Computed values

formula & symmetry & method & result \\
\hline
Rb₅PaO₅ & C2/c, no. 15 & r2SCAN & V_zz(Pa) 85.9 ×10²¹ V/m²; EFG asymmetry parameter η at the Pa site 0.07 \\
CaMg6Zn6 & Immm & r2SCAN & V_zz(Ca) 0.69 ×10²¹ V/m²; EFG asymmetry parameter η at the Ca site 0.53; Ca NQCC (absolute value) 0.683 MHz; highest nuclear quadrupole resonance frequency of calcium 0.142 MHz \\
Ti₆C₂O₂N & C2/m, no. 12 & r2SCAN & V_zz(N) 0.62 ×10²¹ V/m²; EFG asymmetry parameter η at the N site 0.19; N NQCC (absolute value) 0.309 MHz; highest nuclear quadrupole resonance frequency of nitrogen 0.246 MHz \\
Mg₂Pd₃P & R3̄m, no. 166 & r2SCAN & V_zz(Mg) -1.36 ×10²¹ V/m²; EFG asymmetry parameter η at the Mg site 0.00; Mg NQCC (absolute value) 6.55 MHz; highest nuclear quadrupole resonance frequency of magnesium 1.97 MHz; V_zz(P) -1.54 ×10²¹ V/m²; EFG asymmetry parameter η at the P site 0.00 \\
NbBr₂Cl₂ & Immm, no. 71 & r2SCAN+rVV10 & V_zz(Nb) -4.02 ×10²¹ V/m²; EFG asymmetry parameter η at the Nb site 0.47; Nb NQCC (absolute value) 31.1 MHz; highest nuclear quadrupole resonance frequency of niobium 5.09 MHz; V_zz(Cl) 4.28 ×10²¹ V/m²; EFG asymmetry parameter η at the Cl site 0.23 \\
C₁₀H₁₃NO₄ & P1̄, no. 2 & r2SCAN+rVV10 & V_zz(N) -4.82 ×10²¹ V/m²; EFG asymmetry parameter η at the N site 0.57; N NQCC (absolute value) 2.38 MHz; highest nuclear quadrupole resonance frequency of nitrogen 2.13 MHz \\
Y2RuIn & P4/mmm & r2SCAN & V_zz(In) -2.97 ×10²¹ V/m²; EFG asymmetry parameter η at the In site 0.00; In NQCC (absolute value) 55.4 MHz; highest nuclear quadrupole resonance frequency of indium 9.24 MHz \\
Ba₅SrAu₃ & P2/m, no. 10 & r2SCAN & V_zz(Sr) 5.20 ×10²¹ V/m²; EFG asymmetry parameter η at the Sr site 0.71; Sr NQCC (absolute value) 38.3 MHz; highest nuclear quadrupole resonance frequency of strontium 6.12 MHz \\